* monoclinic Rb2AuCuTe2 (#12): PET-OMAD-S (machine-learned potential) unit cell volume (12 atoms) 456.1 Å³, volume per atom 38.01 Å³
* cubic Ar2AgVF6 (#225): r²SCAN unit cell volume 642.8 Å³, number of atoms in the cell 40